Computed values

Compound	Space group	System	Theory	Remark	Result
NaBi2USe6	R3, no. 146	-	r2SCAN+rVV10 shifted to the HSE06 gap	-	long-wavelength limit of the optical refractive index n$_∞$ 3.17; optical permittivity ε$_{opt}$ 10.0; refractive index at 589 nm 4.07; zero-frequency electronic birefringence Δn(0) 0.030; Δn at 589 nm 0.101; photon energy at which the direct absorption coefficient reaches 1 μm⁻¹ 1.81 eV
cubic Si(111) grown on tetragonal NbO$_2$(101)	-	-	r2SCAN+rVV10	-	shortest interfacial contact distance 1.70 Å
Te$_2$SO$_7$	Pmn2$_1$	electron carriers	r2SCAN with spin–orbit coupling	-	highest power factor normalised by the relaxation time at room temperature 15 ×10¹⁰ W/(m K² s); highest power factor normalised by the relaxation time at 600 K 29 ×10¹⁰ W/(m K² s); highest power factor normalised by the relaxation time at 900 K 35 ×10¹⁰ W/(m K² s)
face-centered cubic Pt(111) grown on tetragonal AgYTe$_2$(001), fit 2	-	-	r2SCAN+rVV10	-	shortest interfacial contact distance 2.63 Å; interface dipole barrier 1.52 eV
weberite-type La3TaO7	Cmcm	electrons	r2SCAN with spin–orbit coupling	-	thermoelectric power (TEP) at 600 K with doping of 1e+18 per cubic centimetre -729 uV/K; thermoelectric power (TEP) at 600 K with doping of 1e+19 per cubic centimetre -530 uV/K; thermoelectric power (TEP) at 600 K with doping of 1e+20 per cubic centimetre -332 uV/K; thermoelectric power (TEP) at 600 K with doping of 1e+21 per cubic centimetre -131 uV/K
Hf2Zn3In	Fmmm	neutral Zn vacancy (next to 6 Hf, 1 In and 4 Zn), 36-atom cell, from the pure elements	hybrid DFT (HSE06)	doubtful: it includes the strain energy of another functional's geometry	formation enthalpy 1.9 eV
TiAu$_4$In	Pmmm	-	r2SCAN with spin–orbit coupling	-	m$_L$(Ti) with spins along the a direction 0.004 μB
B1 MgO(100) grown on B1 HoN(100)	-	-	r2SCAN+rVV10	-	work per unit area to separate the interface into two free surfaces 0.629 J/m^2; shortest interfacial contact distance 2.53 Å; interface dipole barrier -0.561 eV
Rb2AgInCl6 double perovskite	-	-	DFT (PBEsol)	-	computed E$_{gap}$ 0.8 eV
o-SiP	-	S$_{P}$, Wyck. 4a, frac. coords. 0 0.0 0.64	r2SCAN+rVV10 with HSE06 band edges	-	300 K emission peak width (FWHM) for capture of a VBM hole by the -1 charge state 0.49 eV
TaNb$_2$W	P2/m	-	DFT (r2SCAN)	-	orbital-resolved DOS at E$_F$ for Ta 5d (eV⁻¹ per Ta atom) 1.00; orbital-resolved DOS at E$_F$ for Nb 4d (eV⁻¹ per Nb atom) 0.95; orbital-resolved DOS at E$_F$ for W 5d (eV⁻¹ per W atom) 0.62
BaSn	Cmcm	-	DFT (r2SCAN)	-	superconducting transition temperature for μ* = 0.10 0.00 K; superconducting transition temperature for μ* = 0.16 0.00 K